{"compound": "Cr1 Mn2 Se6 V1", "space_group": "R3, No. 146", "method": "DFT (r2SCAN)", "ΔE_hull [meV per atom]": 49, "cohesive energy [eV per atom]": 3.79, "electronic density of states at the Fermi level N(EF) [per eV per atom]": 0.40, "bare electronic specific heat coefficient γ [mJ/(mol K²)]": 9.4, "density ρ [g/cm^3]": 5.55}
{"compound": "HfZrO4", "space_group": "P-4m2", "method": "PBEsol, harmonic", "top-to-bottom frequency ratio of the lowest-lying gap in the PBEsol phonon spectrum (1 when there is no gap)": 1, "ZPE (PBEsol) [meV per atom]": 66.5, "vibrational entropy at 298 K (PBEsol) [J/(mol K)]": 118.8}